First-principles data

NbMoInB2 (niobium molybdenum indium boride) (space group Immm, no. 71) was studied in r²SCAN+rVV10, where its net magnetic moment equals 0.00 μB/formula unit.
Within GGA-PBEsol, ScNb3O6 (scandium niobium oxide) (space group P63/mcm, no. 193) is found to have a net magnetic moment of 0.00 μB/formula unit.